According to r2SCAN meta-GGA, L12 Pt<sub>3</sub>Pb (Pm-3m) has a volume of the conventional unit cell (4 atoms) of 68.80 Å³.
According to r2SCAN meta-GGA, pyrochlore La<sub>2</sub>Hf<sub>2</sub>O<sub>7</sub> (Fd-3m) has a cell volume (Z = 8) of 1248 Å³.
According to r²SCAN+rVV10, TlSi<sub>2</sub>BTe<sub>6</sub> (P1) has a conventional cell volume (10 atoms) of 305.2 Å³.
At the GGA-PBE level, Dy<sub>5</sub>Ni<sub>2</sub>In<sub>4</sub> (Pbam) shows a unit cell volume of 515.7 Å³ and a number of atoms in the cell of 22.
At the GGA-PBEsol level, SrAuBi (I4<sub>1</sub>md) shows a cell volume (Z = 4) of 360.8 Å³ and a volume per atom of 30.07 Å³.
At the MACE-MPA-0 (machine-learned potential) level, ordered Hf<sub>0.5</sub>Zr<sub>0.5</sub>O<sub>2</sub> (I-4m2) shows a unit cell volume of 175.6 Å³, a number of atoms in the cell of 12 and a volume per atom of 14.63 Å³.
At the r2SCAN meta-GGA level, TiMoSn (P6<sub>3</sub>/mmc) shows a cell volume (6 atoms) of 104.3 Å³ and a volume per atom of 17.39 Å³.
At the GGA-PBEsol level, Nb3Sb (Pm-3n) shows a unit cell volume of 143.6 Å³ and a number of atoms in the cell of 8.
At the r2SCAN meta-GGA level, SrZr<sub>3</sub>Sb<sub>4</sub> (Fmmm) shows a volume of the conventional unit cell (Z = 8) of 1730 Å³.
According to r²SCAN+rVV10, UO<sub>2</sub>Br<sub>2</sub> (Pnma) has a unit cell volume (Z = 4) of 453.8 Å³.
According to GGA-PBE, Heusler LiAg2In (Fm-3m) has a unit cell volume (Z = 4) of 292.2 Å³.
According to r²SCAN+U, Ni<sub>3</sub>Cr<sub>4</sub>NbO<sub>12</sub> (R3) has a unit-cell volume (hexagonal axes) of 599.4 Å³, a number of formula units Z of 3 and a volume per atom of 9.990 Å³.
At the revTPSS level, LuZr<sub>3</sub>N<sub>4</sub> (Cmmm) shows a unit cell volume of 192.4 Å³ and a number of formula units Z of 2.
At the MACE-MPA-0 (machine-learned potential) level, La<sub>5</sub>LuBi<sub>2</sub>O<sub>6</sub> (Cm) shows a cell volume of 625.2 Å³, a number of formula units Z of 2 and a volume per atom of 22.33 Å³.
According to GFN1-xTB (tight binding), Ga<sub>2</sub>AlAs<sub>3</sub> (P3m1) has a volume of the conventional unit cell of 139.3 Å³ and a number of formula units Z of 1.
According to r2SCAN meta-GGA, Ca<sub>2</sub>Ir<sub>3</sub>As (R-3m) has a cell volume V (hexagonal axes) of 318.0 Å³, a number of atoms in the cell of 18 and a volume per atom of 17.66 Å³.
According to HSE06+D3, GeAs<sub>2</sub> (Pbam) has a unit cell volume (24 atoms) of 531.4 Å³ and a volume per atom of 22.14 Å³.
According to r²SCAN+SOC, CdLaSn (P6<sub>3</sub>/mmc) has a volume of the conventional unit cell of 168.1 Å³, a number of atoms in the cell of 6 and a volume per atom of 28.01 Å³.
According to r2SCAN meta-GGA, Sc<sub>6</sub>V<sub>13</sub>C<sub>18</sub> (R-3) has a cell volume V (hexagonal axes, Z = 3) of 1113 Å³.
At the r2SCAN meta-GGA level, RbCrP2O5S2 (C2) shows a conventional cell volume (22 atoms) of 420.9 Å³.
At the r2SCAN meta-GGA level, CaMg<sub>2</sub>S<sub>3</sub> (C2/m) shows a volume of the unit cell (Z = 2) of 232.3 Å³.
At the r2SCAN meta-GGA level, SrCuSb<sub>2</sub> (P4/nmm) shows a unit cell volume of 211.4 Å³ and a number of atoms in the cell of 8.
At the DFT-LDA level, Sr4SnSe5 (R-3m) shows a cell volume V (hexagonal axes, Z = 3) of 857.5 Å³.
At the r2SCAN meta-GGA level, Ta<sub>7</sub>Cu<sub>6</sub> (R-3m) shows a volume of the unit cell (hexagonal axes, 39 atoms) of 582.9 Å³ and a volume per atom of 14.95 Å³.